Computed values

- monoclinic C₄HfTi₂W [No. 12]: SevenNet-0 (machine-learned potential) conventional cell volume (16 atoms) 173.2 Å³
- VAl2 [Cmmm]: PET-OMat-S (machine-learned potential) conventional cell volume 175.3 Å³, number of formula units Z 4
- tetragonal Bi₂CuO₄ [No. 130]: r²SCAN conventional cell volume (28 atoms) 422.5 Å³
- monoclinic Mg₃Rh [No. 12]: r²SCAN conventional cell volume 429.6 Å³, number of formula units Z 6